Simulation summary

Al1 Ru1 Ti2 (P4/mmm) was studied in PET-OMAD-S (machine-learned potential), where its volume of the unit cell (Z = 1) equals 59.45 Å³.

Within r2SCAN+rVV10, Ba2 Cs1 Li2 Pt2 (I4/mmm) is found to have a conventional cell volume (14 atoms) of 449.5 Å³ and a volume per atom of 32.11 Å³.

Al3 In1 La2 Zn4 (P-4m2) was studied in r2SCAN, where its unit cell volume (10 atoms) equals 206.0 Å³.

Within r2SCAN+rVV10, Ba1 Cu1 K3 Pr4 S8 Se1 (Pmm2) is found to have a unit cell volume (36 atoms) of 1034 Å³.

FeMn2CSi (P4/mmm) was studied in PET-OMat-S (machine-learned potential), where its unit cell volume (Z = 1) equals 51.64 Å³.

Within PBE, VMoBC (Cmcm) is found to have a volume of the unit cell of 158.2 Å³ and a number of formula units Z of 4.

In3 Nb1 (Fm-3m) was studied in PET-OMAD-S (machine-learned potential), where its conventional cell volume (16 atoms) equals 346.3 Å³ and its volume per atom equals 21.64 Å³.

Within r2SCAN+D3(BJ), C12H10P2Te2 (P1) is found to have a cell volume V of 345.9 Å³, a number of formula units Z of 1 and a volume per atom of 13.31 Å³.

Within LDA, Mg1 Te2 (Pnnm) is found to have a cell volume V of 173.1 Å³ and a number of atoms in the cell of 6.

LiZrSe2 (I41/amd) was studied in PBEsol, where its unit-cell volume (Z = 4) equals 307.2 Å³.

Within r2SCAN+U, B2 Cu2 O6 Sr1 (I4/mcm) is found to have a volume of the unit cell (44 atoms) of 540.3 Å³ and a volume per atom of 12.28 Å³.

Al1 Cs2 H6 Li1 (P-3m1) was studied in r2SCAN, where its volume of the unit cell (10 atoms) equals 162.5 Å³.